Computed values

At the GGA-PBEsol level, BN (F-43m) (at 16 GPa) shows a unit-cell parameter a of 3.561 angstrom, a mass density of 3.650 g/cm3, a mean NN distance of 1.542 angstrom, a shortest N nearest-neighbour distance of 1.542 angstrom, a maximum first-shell bond length around nitrogen of 1.542 angstrom and a change in cell volume of -3.792 %. Measurements on BN (cubic, F-43m) at ambient pressure find a density of 3.48 g/cm³ (theoretical full density). Measurements on BN (zincblende, F-43m) at ambient pressure find a = 3.615 Å (298 K).

At the GGA-PBEsol level, rock-salt sodium iodide (at 1 gigapascals) shows a unit-cell parameter a of 6.286 angstrom, a mass density of 4.008 g/cm3, a mean NN distance of 3.143 angstrom, a shortest Na nearest-neighbour distance of 3.143 angstrom, a maximum first-shell bond length around sodium of 3.143 angstrom and a change in cell volume of -4.901 %. Experiment gives NaI (Fm-3m) at ambient pressure a density of 3.67 g/cm³ (nominal density). Experiment gives NaI (NaCl structure, Fm-3m) at ambient pressure a = 6.462 Å.